Crystal; Symmetry; Functional; Remark; Magnetization M [μB per atom]
CrCu8; I4/mmm; HSEsol; -; 0.49
LaCo6Sn4; P-6m2; r2SCAN; -; 0.82
NiNb7V7AsO32; P1; r2SCAN+U; the magnetic order is undecided; 0.15
NaTlUF6; P-31c; r2SCAN+U; -; 0.22
TiCo4Ni4; I4/mmm; r2SCAN; doubtful; 0.86
C6H16Br6N4O4Re; P-1; r2SCAN+rVV10; -; 0.08
CrB-type YSi; Cmcm; r2SCAN; -; 0.00
LiSc4AlS8; F-43m; r2SCAN; -; 0.00
CrCo2PdN; P4/mmm; MGGAC; -; 1.33
orthorhombic CaMoO3; -; HSE06; -; 0.00
CsSmCdTe3; Cmcm; HSEsol; 4f moments left out; 0.00
CaCrP2O7; P21/c; r2SCAN+U; -; 0.00